DFT results

We ran r2SCAN+rVV10 on monoclinic HgScInSnS6 (P2/c, no. 13) and found that its unit cell volume (80 atoms) is 1866 Å³.
We ran DFT-PBE on tetragonal Sr2ZrSnO6 (P4/mmm, no. 123) and found that its volume of the conventional unit cell is 144.1 Å³ and its number of atoms in the cell is 10.